compound & symmetry & case & functional & mean width of the phonons, as a share of their frequency, at 300 K by the Boltzmann equation in HSE06 [%] & share of the lattice thermal conductivity that is tunnelling between modes at 300 K by the Boltzmann equation in HSE06 [%] \\
\hline
Bi2NiO6 & P42/mnm & temperature: 300 & Boltzmann equation in the hybrid HSE06 & 1.24 & 2.37 \\